Formula, Space group, Case, Theory, Remark, Result
Ag₈F₆S, R3̄, -, r²SCAN+SOC, "The undoped crystal's own electrons and holes change the coefficient by 10 μV/K or more up to 10¹⁸ per cm³ at 300 K, up to 10²⁰ at 600 K and up to 10²⁰ at 900 K, and the second set's often at heavier doping and lower temperature too. Those values, of which some even have their sign reversed, hang on the gap, and on giving electrons and holes the same relaxation time. r2SCAN usually makes a gap too narrow. HSE06 gives these bands a gap of 1.08 eV", intrinsic carrier density at room temperature 8.3e+16 per cm³; intrinsic carrier density at 600 K 5.2e+18 per cm³; intrinsic carrier density at 900 K 2.6e+19 per cm³
LiMnO₆Te, P312, -, DFT-r2SCAN, -, magnetic moment at the Mn site 2.25 μB; magnetic moment at the O site -0.10 μB
silver magnesium tin telluride (AgMgSn₂Te₄), P2/m, "(101̄) facet, MgSnTe₂-terminated, with Te beneath", r²SCAN+rVV10, -, work function Φ 4.49 eV
C₁₃H₁₂O₂S₂, P2₁, -, r²SCAN+rVV10 shifted to the HSE06 gap, -, static refractive index n(0) 1.89; optical permittivity ε_opt 3.59; index of refraction n for 589 nm light 1.97; optical birefringence (λ → ∞) 0.162; birefringence at 589 nm 0.201; constringence 14
Ti₅VGa₃ intermetallic, P6₃/mcm, -, DFT-r2SCAN, -, average V spin magnetic moment within the atomic sphere 1.84 μB
BeP₂ (beryllium diphosphide), P2₁/c, -, DFT (LDA), -, calculated Eg (direct) 0.980 eV
calcium yttrium antimonide (CaY₄Sb₅), Immm, -, r²SCAN+rVV10, -, density of states at the Fermi energy including spin-orbit interaction 0.26 per eV per atom
platinum gold sulfide (Pt₂AuS₄), P2/m, -, DFT-r2SCAN, -, effective electron mass in the b direction 0.26 m₀; electron effective mass along a direction 11° from [101] 0.31 m₀; electron effective mass along a direction 7° from [101̄] 0.46 m₀
cubic perovskite BaNbO₃, Pm3̄m, -, "PBEsol+DMFT at 600 K, paramagnetic", -, ratio of the DMFT effective mass to the band mass 1.26; Sommerfeld constant per formula unit calculated within DMFT 4.5 mJ/(mol K²); instantaneous on-site magnetic moment m_inst (DMFT) 1.489 μB; local magnetic moment at long times in dynamical mean-field theory 0.19 μB; energy gap from paramagnetic DMFT 0.0 eV
CaBi2O4, C2/m, -, BSE on r²SCAN, -, O K-edge XLD 2.29 Mb; BSE core-exciton binding energy of the first O K-edge peak -0.3 eV
LaN₅Si₃, P2₁2₁2₁, -, r²SCAN shifted to the HSE06 gap, -, "refractive index for 589 nm light polarised parallel to the a-axis 2.20; n (E ∥ b, λ = 589 nm) 2.19; refractive index at 589 nm for light polarized along c 2.19"
MgCd3Te4, Amm2, -, r²SCAN+rVV10 shifted to the HSE06 gap, -, "refractive index for 589 nm light polarised parallel to the a-axis 2.91; n (E ∥ b, λ = 589 nm) 2.90; refractive index at 589 nm for light polarized along c 2.91"
barium beryllium manganese chloride (BaBe₂MnCl₈), R3̄, -, r²SCAN+U, -, ⟨V_Bader⟩(Ba) 27.8 Å³; ⟨V_Bader⟩(Be) 1.8 Å³; ⟨V_Bader⟩(Mn) 11.5 Å³; ⟨V_Bader⟩(Cl) 28.1 Å³
LaPt₉In₂ intermetallic, R3̄m, -, DFT-r2SCAN, -, density of states at the Fermi energy including spin-orbit interaction 0.56 per eV per atom
lead tin cadmium telluride (Pb₂Sn₂CdTe₅), P3m1, -, HLE17, -, calculated VBM–CBM gap 1.20 eV
Zr₅Zn intermetallic, Cmmm, -, DFT-r2SCAN, -, calculated VBM–CBM gap 0.00 eV